Calculated properties

[r²SCAN] Ca2MgZnN in P4/mmm: cell volume (5 atoms) = 102.0 Å³
[r²SCAN] monoclinic Sr₂MgIn₂N₄ in P2₁/m, monoclinic: cell volume = 1183 Å³, number of formula units Z = 8
[rev-vdW-DF2] trigonal Rb₂PtF₆ (rubidium hexafluoroplatinate(IV)) in P-3m1, trigonal: cell volume (9 atoms) = 148.6 Å³
[r²SCAN] tetragonal Al₃NP₂ in P-4m2, tetragonal: cell volume (Z = 2) = 197.5 Å³
[GGA-PBE] AgLaPdO4 in C2/c: cell volume = 382.8 Å³, number of formula units Z = 4
[r2SCAN+rVV10] NaSrBi in P-62m: cell volume (Z = 3) = 296.8 Å³
[r²SCAN] hexagonal Re₃SnGe₂ in P6/mmm, hexagonal: cell volume (6 atoms) = 108.5 Å³
[r²SCAN] rock-salt PbSe in Fm-3m: cell volume (8 atoms) = 235.1 Å³
[rev-vdW-DF2] orthorhombic AuO₂ (gold dioxide) in Fmmm, orthorhombic: cell volume = 198.4 Å³, number of formula units Z = 4
[r²SCAN] trigonal W₅AuBi in P3m1, trigonal: cell volume (77 atoms) = 1434 Å³, volume per atom = 18.62 Å³
[optB88-vdW] Na2Ti6O13 in C2/m: cell volume = 517.0 Å³, number of formula units Z = 2, volume per atom = 12.31 Å³
[r²SCAN] tetragonal VGe₂ (vanadium digermanide) in I4/mmm, tetragonal: cell volume = 86.85 Å³, number of atoms in the cell = 6
[r²SCAN] tetragonal ScNi₄As₂ in P4₂/mnm, tetragonal: cell volume = 184.0 Å³, number of formula units Z = 2
[GGA-PBEsol] cubic Co₃Si in Pm-3m, cubic: cell volume (4 atoms) = 40.59 Å³
[HSE] tetragonal PdO in P42/mmc: cell volume (4 atoms) = 49.48 Å³
[GGA-PBEsol] monoclinic In₂NAs in Pm, monoclinic: cell volume = 338.6 Å³, number of formula units Z = 4